Simulation summary

Q: What does DFT-r2SCAN give for ScTeO₃F [Pnna] (temperature: 300 K)?
A: The frequency below which heat is carried in 100 nm grains (50%) is 76 cm-1 and the frequency below which heat is carried in 100 nm grains (90%) is 345 cm-1.

Task: estimate the r2SCAN with HSE06 band edges result for a Mg-on-Ga substitution in GaBiCa₂O₆ [P2₁/c] (Δμ from equilibrium with the host's decomposition products) (remark: further charges may be stable).
Answer: formation energy with Fermi level at valence band top (charge -1) 2.48 eV

Task: estimate the r2SCAN+U+rVV10 result for MnTl₃Br₆ [P1̄].
Answer: electron effective mass 1.30 m_e

Task: estimate the DFT-r2SCAN result for Zn₁₀LaCa [Pmmm].
Answer: reflectance (450 nm) 65 %, reflectance (550 nm) 61 %, reflectance (633 nm) 61 % and reflectance (650 nm) 61 %

Q: What does r2SCAN+rVV10 give for BaTeSe₃ [P2₁/c]?
A: The elastic constant (C44) is 14.8 GPa, the elastic constant (C55) is 19.4 GPa, the elastic constant (C66) is 15.8 GPa and the elastic constant (C25) is 0.2 GPa.

Task: estimate the MGGAC result for Ta₆Te₃S [Amm2] (remark: doubtful).
Answer: density of states within about 0.2 eV of the Fermi level 0.570 states/eV per atom

Task: estimate the DFT-r2SCAN result for Fe₃CrP₄ [Pm].
Answer: elastic constant (C44) 140 GPa, elastic constant (C55) 150 GPa, elastic constant (C66) 155 GPa, elastic constant (C15) -2.9 GPa, elastic constant (C25) -9.8 GPa and elastic constant (C35) -13.5 GPa

Q: What does r2SCAN with HSE06 band edges give for a Rh-on-Si substitution in sinoite (disilicon dinitride oxide)?
A: The transition level above valence band (+1/0) is 1.61 eV, the transition level below conduction band (+1/0) is 4.99 eV, the transition level above valence band (0/-1) is 2.96 eV, the transition level below conduction band (0/-1) is 3.64 eV, the transition level above valence band (-1/-2) is 4.46 eV and the transition level below conduction band (-1/-2) is 2.14 eV.

Task: estimate the mBEEF result for Pd₃PtMg₂ [Cmmm] (biaxial ε∥ = +1.5%, (001) plane).
Answer: density of states within about 0.2 eV of the Fermi level 0.426 states/eV per atom

Q: What does r2SCAN+U give for Y3WO7 [C2221]?
A: The elastic constant (C11) is 219 GPa, the elastic constant (C12) is 85.8 GPa, the elastic constant (C13) is 116 GPa, the elastic constant (C22) is 312 GPa, the elastic constant (C23) is 122 GPa and the elastic constant (C33) is 318 GPa.

Task: estimate the DFT-r2SCAN result for DyZn3 [Pnma].
Answer: bulk modulus 82 GPa

Task: estimate the DFT-r2SCAN result for K3NaH4 [Cmmm].
Answer: electron effective mass 0.53 m_e

Q: What does DFT-r2SCAN give for CrTi₄Ge₃ [I4/mcm]?
A: The magnetic moment is 0.00 μB/atom.

Task: estimate the r2SCAN+rVV10 result for CsSeS [P1̄].
Answer: density 3.84 g/cm³, energy above competing phases 49 meV/atom and cohesive energy 3.01 eV/atom

Q: What does DFT-r2SCAN give for CeLi₃Sb₂ [P3̄m1] (temperature: 600 K)?
A: The frequency below which heat is carried (50%) is 46 cm-1 and the frequency below which heat is carried (90%) is 86 cm-1.

Q: What does r2SCAN+U give for MnMg₂O₃ [P3̄m1]?
A: The gap slope with pressure is 28.4 meV/GPa, the calculated gap slope with log volume is -4.64 eV, the calculated least direct gap slope with log volume is -4.59 eV, the log moment slope with log volume is 0.09 and the hydrostatic bulk modulus is 164 GPa.

Task: estimate the DFT-r2SCAN result for In₃AgBa [Cmcm].
Answer: electrons per atom (filled shells, Ba 5p) 6.0, band centre from the Fermi level (filled shells, Ba 5p) -13.86 eV, electrons per atom (filled shells, Ag 4d) 9.8, band centre from the Fermi level (filled shells, Ag 4d) -5.05 eV, electrons per atom (filled shells, In 5s) 1.3 and band centre from the Fermi level (filled shells, In 5s) -5.33 eV

Q: What does DFT-r2SCAN give for the (210) facet of InBa₃O [Pm3̄m]?
A: The work function is 2.27 eV.

Task: estimate the DFT-HSE06 result for Bi₄Mg₂Sr₃Li₂ [P3̄m1].
Answer: calculated band gap 1.12 eV

Q: What does DFT-r2SCAN give for WFe₂O₆ [P3̄1m]?
A: The density is 7.02 g/cm³, the energy above competing phases is 75 meV/atom and the cohesive energy is 5.71 eV/atom.

Q: What does DFT-r2SCAN give for Lu3Ru [Pnma]?
A: The shear modulus is 35.1 GPa, the Young's modulus is 90.8 GPa, the Poisson ratio is 0.29, the density is 10.7 g/cm³, the hydrostatic bulk modulus is 73.2 GPa and the universal anisotropy index is 0.25.

Task: estimate the DFT-r2SCAN result for LiSnF3 [R3m] (on the lattice of LiGeF3) (remark: doubtful: two programs disagree under PBEsol).
Answer: mean distance from the Sn site to its 3 nearest neighbours 2.152 Å

Task: estimate the r2SCAN with spin–orbit coupling result for negative charge carriers (e⁻) in Al₄BaO₇ [Pnma].
Answer: highest power factor over relaxation time (300 K) 2.7 ×10¹⁰ W/(m K² s) and highest power factor over relaxation time (900 K) 14 ×10¹⁰ W/(m K² s)

Task: estimate the r2SCAN with spin–orbit coupling result for negative charge carriers (e⁻) in Sc₂GeSe₄ [Fd3̄m] (remark: The undoped crystal's own electrons and holes change the coefficient by 10 μV/K or more up to 10¹⁸ per cm³ at 600 K and up to 10¹⁹ at 900 K, and the second set's often at heavier doping and lower temperature too. Those values, of which some even have their sign reversed, hang on the gap, and on giving electrons and holes the same relaxation time. r2SCAN usually makes a gap too narrow. HSE06 gives these bands a gap of 1.19 eV).
Answer: Seebeck coefficient at 900 K (doping 1e+18 per cm³) 62 μV/K, Seebeck coefficient at 900 K (doping 1e+19 per cm³) -395 μV/K, Seebeck coefficient at 900 K (doping 1e+20 per cm³) -368 μV/K and Seebeck coefficient at 900 K (doping 1e+21 per cm³) -179 μV/K